r²SCAN+rVV10 predicts that Ag3AuIn2Ga2Te8 [P2] has a magnetic moment of 0.00 μB/formula unit. r²SCAN+rVV10 predicts that Ca6N2Te3 [R-3c] has a magnetic moment of 0.00 μB/formula unit. v2-sregTM gives PtPd$_3$Ni$_4$ [I4/mmm] a magnetic moment of 4.49 μB/formula unit. PBEsol gives Ta2RuCo [P4/mmm] (remark: not the ground state) a magnetic moment of 1.26 μB/formula unit. r2SCAN predicts that Li3Fe3Sb2O12 [P1] has a magnetic moment of 0.00 μB/formula unit. PBEsol gives CrB-type YSi [Cmcm] a magnetic moment of 0.00 μB/formula unit. r²SCAN+rVV10 predicts that α-NaFeO2-type KBiSe$_2$ has a magnetic moment of 0.00 μB/formula unit. r2SCAN predicts that Ce4AuN4Br3 [#38] has a magnetic moment of 0.00 μB/formula unit. r2SCAN predicts that SrPd$_2$Ga$_3$ [P6/mmm] has a magnetic moment of 0.00 μB/formula unit. r2SCAN gives Ir$_3$In$_3$B [P$\bar{6}$2m] a magnetic moment of 0.00 μB/formula unit. r²SCAN+rVV10 predicts that RbAgCdSe$_2$ [I$\bar{4}$m2] has a magnetic moment of 0.00 μB/formula unit. r²SCAN+rVV10 gives PbBi$_2$O$_4$Br$_2$ [C2/c] a magnetic moment of 0.00 μB/formula unit. r2SCAN gives SrLaTiO$_4$ [C2/m] a magnetic moment of 0.00 μB/formula unit. r2SCAN gives Ca3CdO4 [Pm-3m] a magnetic moment of 0.00 μB/formula unit. r²SCAN+U+rVV10 gives MnGeF$_6$ [Fm$\bar{3}$m] a magnetic moment of 0.00 μB/formula unit. PBE predicts that NbReSi [P$\bar{6}$2m] has a magnetic moment of 0.00 μB/formula unit. HSE06 gives Tl4Cr2F2I3Cl3 [C2] (remark: another spin order may be lower) a magnetic moment of 8.00 μB/formula unit. r²SCAN+rVV10 gives TlHoS$_2$ [R$\bar{3}$m] (remark: 4f moments left out) a magnetic moment of 0.00 μB/formula unit. PBEsol predicts that VFe$_2$ [Fd$\bar{3}$m] (remark: doubtful; another spin order may be lower) has a magnetic moment of 0.90 μB/formula unit. r²SCAN+rVV10 gives SnH$_3$CPO$_3$ [P2$_1$/c] a magnetic moment of 0.00 μB/formula unit. PBE predicts that Li$_5$Ga$_2$Al$_3$S$_{10}$ [C2] has a magnetic moment of 0.00 μB/formula unit. r2SCAN predicts that NaAuSi [Imm2] has a magnetic moment of 0.00 μB/formula unit. vdW-DF-cx predicts that RhTeCl [Pmmn] has a magnetic moment of 0.00 μB/formula unit. r2SCAN gives Ba7Cl2F12 [P-6] a magnetic moment of 0.00 μB/formula unit.